According to r2SCAN, CePbBa2O6 (P2_1/c) has a net moment m per formula unit of 0.00 μ_B.
According to r2SCAN, Ta2Zn2KF15 (R-3c) has a net moment m per formula unit of 0.00 μ_B.
At the optB86b-vdW level, CCl4 (P-43m) shows a net moment m per formula unit of 0.00 μ_B.
According to PBE, CsCl-type AuTi (remark: another spin order may be lower) has a net moment m per formula unit of 1.01 μ_B.
According to r2SCAN, VTiBiO6 (P2_12_12) has a net moment m per formula unit of 0.00 μ_B.
According to r2SCAN, Ag4Lu4O9 (Cm) has a net moment m per formula unit of 0.00 μ_B.
At the r2SCAN+D4 level, hafnium tritelluride (P2_1/m) shows a net moment m per formula unit of 0.00 μ_B.
According to HSE06, ScMnGa (P4/nmm) (remark: other calculations of this phase find no net moment) has a net moment m per formula unit of 3.41 μ_B.
According to r2SCAN+rVV10, InK5Se4 (P2_1/c) has a net moment m per formula unit of 0.00 μ_B.
At the r2SCAN+rVV10 level, SiSe (P-1) shows a net moment m per formula unit of 0.00 μ_B.
According to r2SCAN, AlMnZr (Cmcm) has a net moment m per formula unit of 0.00 μ_B.
At the GAM level, ZnPtCoTi (F-43m) (remark: not the ground state) shows a net moment m per formula unit of 1.04 μ_B.
According to r2SCAN+rVV10, Rb4CaY2HfO8 (Cmce) has a net moment m per formula unit of 0.00 μ_B.
At the HSE06 level, DyV2O6 (P-31m) (remark: another spin order may be lower) shows a net moment m per formula unit of 4.00 μ_B.
According to r2SCAN, HP3-silicon(IV) sulfide has a net moment m per formula unit of 0.00 μ_B.
At the PBE level, nickel(II) metaphosphate (C2) shows a net moment m per formula unit of 0.00 μ_B.
According to PBEsol, FeMnLa2O6 (R-3) has a net moment m per formula unit of 7.0 μ_B.
At the PBEsol+SOC level, PuCaO4 (R-3m) shows a net moment m per formula unit of 1.80 μ_B.
At the r2SCAN level, Zr2Ni3 (Cmcm) shows a net moment m per formula unit of 0.00 μ_B.
According to PBE, Fe3Si (Pm-3n) has a net moment m per formula unit of 6.40 μ_B.
According to HSEsol, ZnSi2PN5 (Cmc2_1) has a net moment m per formula unit of 0.00 μ_B.
At the PBEsol level, Ru3Ag2Co2 (Cm) (remark: another spin order may be lower) shows a net moment m per formula unit of 3.27 μ_B.
According to optB88-vdW+SOC, VCo (Pm-3m) has a net moment m per formula unit of 1.87 μ_B.
According to r2SCAN, Al2Mg2Te2S3 (P-3m1) has a net moment m per formula unit of 0.00 μ_B.
According to r2SCAN, Hf3UN4 (I4/mmm) (remark: the magnetic order is undecided) has a net moment m per formula unit of 0.00 μ_B.
According to r2SCAN+rVV10, K2ZrTe3 (P21/c) has a net moment m per formula unit of 0.00 μ_B.
At the r2SCAN level, GaCu2Sr2 (Immm) shows a net moment m per formula unit of 0.00 μ_B.
At the r2SCAN level, monoclinic FeNbO4 (P2/c) (remark: other calculations of this phase find no net moment) shows a net moment m per formula unit of 5.00 μ_B.
At the r2SCAN+U+rVV10 level, VGaCl3 (Cmcm) shows a net moment m per formula unit of 0.00 μ_B.
At the PBEsol level, magnesium hexafluorostannate (Fm-3m) shows a net moment m per formula unit of 0.00 μ_B.
According to r2SCAN, Ni6BP2 (P-6) has a net moment m per formula unit of 0.00 μ_B.
According to r2SCAN, RhLa2Se (P6_3/mmc) (remark: the magnetic order is undecided) has a net moment m per formula unit of 0.25 μ_B.